Crystal, Symmetry, Method, Result
monoclinic Ac₂YCs₃O₆, No. 12, r2SCAN, volume of the conventional unit cell 511.2 Å³; number of formula units Z 2
tetragonal SnTa₂, No. 139, r2SCAN, unit cell volume (Z = 2) 114.1 Å³
monoclinic AlGaSbAs, No. 8, PET-OMAD-S (machine-learned potential), volume of the unit cell 205.0 Å³; number of atoms in the cell 8
tetragonal WTi₂B₂, No. 127, r2SCAN, cell volume 114.9 Å³; number of formula units Z 2
trigonal Al₃Ga₂InP₆, No. 156, LDA, unit cell volume 248.6 Å³; number of formula units Z 1
orthorhombic RuNiIr₆, No. 65, PBEsol, conventional cell volume 217.5 Å³; number of atoms in the cell 16; volume per atom 13.59 Å³
trigonal Ta₅Ti₃C₄, No. 156, PBE, conventional cell volume (Z = 1) 162.4 Å³
rhombohedral LuCmO₃, No. 161, r2SCAN, "volume of the unit cell (hexagonal axes, 30 atoms) 438.9 Å³"
Ta2Fe3Co, P63/mmc, EAM (force field), cell volume (12 atoms) 156.3 Å³; volume per atom 13.03 Å³
rhombohedral AuSiAs, No. 160, PBEsol+D3, unit cell volume (hexagonal axes) 194.8 Å³; number of atoms in the cell 9
tetragonal SnMgP₂, No. 92, r2SCAN, unit-cell volume 419.5 Å³; number of atoms in the cell 16; volume per atom 26.22 Å³
B3N2Sb, P-6m2, rev-vdW-DF2, unit cell volume 172.0 Å³; number of formula units Z 2